DFT results

Task: estimate the r2SCAN result for Sc4ZrRh (space group P4/mmm).
Answer: E_above_hull 80 meV/atom, E_coh per atom 4.85 eV per atom, Fermi-level density of states 0.99 per eV per atom, Sommerfeld constant without mass enhancement 13.98 mJ/(mol K²) and calculated density 4.74 g/cm^3